Simulation summary

BaO14P4V2 in #2, (010) surface, top layer half a layer of Ba, then O; r²SCAN+U; isotropic surface stress f (tensile positive): 0.1 N/m
GeRhTa in #62, (100) surface, top layer Ta, then Rh; r²SCAN; isotropic surface stress f (tensile positive): -5.0 N/m
hexagonal dinickel silicide, (11-20) surface, top layer Ni2Si, then Ni2Si; r²SCAN; isotropic surface stress f (tensile positive): 5.1 N/m
B3O9RbZn4 in #13, (001) surface, top layer half a layer of RbBO, then O; r²SCAN; isotropic surface stress f (tensile positive): 0.5 N/m
GeHf3 in #86, (100) surface, top layer Hf, then Ge and Hf; r²SCAN; isotropic surface stress f (tensile positive): 1.4 N/m
CuAu-I ordered In0.5Ga0.5As, (001) surface, top layer half a layer of In, then As; r²SCAN+rVV10; isotropic surface stress f (tensile positive): 0.5 N/m
phosphorus pentafluoride in #87, (110) surface, top layer F, then F and PF; r²SCAN+rVV10; isotropic surface stress f (tensile positive): 0.0 N/m
V6O13 in Fmmm, (115) surface, ending in 5 O over V; r²SCAN; isotropic surface stress f (tensile positive): 0.3 N/m
La5Si3 in #140, (001) surface, top layer half a layer of Si, then 2 La; r²SCAN; isotropic surface stress f (tensile positive): 0.5 N/m
CGaTa2 MAX phase in #194, (10-10) surface, top layer half a layer of C, then Ta2Ga; r²SCAN; isotropic surface stress f (tensile positive): 1.4 N/m
AgPSe in Pnma, (011) surface, ending in AgP over Se; r²SCAN; isotropic surface stress f (tensile positive): 1.1 N/m
beta-FeB in Pnma, (001) surface, ending in FeB over FeB; r²SCAN; isotropic surface stress f (tensile positive): 3.4 N/m